Calculated properties

IrNiPd₂Si₄ (Pm, #6) by DFT (LDA) → ΔEf -0.62 eV per atom
Sc2Ti4O9 (P-3c1) by DFT-r2SCAN → ΔEf -3.34 eV per atom
C₅Ge₄Si₃ (P3m1, #156) by r²SCAN+SOC → ΔEf 0.63 eV per atom
Co2CuIn (P4/mmm) by DFT-PBEsol (remark: doubtful: it relaxed to a cell whose proportions differ from the given one's by over 8%) → ΔEf 0.20 eV per atom
GeNb₂Sn₃ (Fdd2, #43) by DFT-HSE06 → ΔEf -0.16 eV per atom
CsPS3 (Immm) by MACE-MPA-0+D3(BJ) (machine-learned potential) → ΔEf -0.82 eV per atom
CoSc₄Te (Pnma, #62) by r²SCAN+rVV10 → ΔEf -0.56 eV per atom
ZrCu3Zn2 (P63/mmc) by DFT-r2SCAN → ΔEf -0.17 eV per atom
VO(AsO₄) (vanadyl arsenate) (P2₁/c, #14) by r²SCAN+rVV10 → ΔEf -1.90 eV per atom
YRh6Si4 (P-6m2) by DFT-r2SCAN → ΔEf -1.05 eV per atom
In₂SSe (R3m, #160) by r²SCAN+rVV10 → ΔEf -0.67 eV per atom
NiInZrS3 (P-1) by DFT-r2SCAN → ΔEf -1.09 eV per atom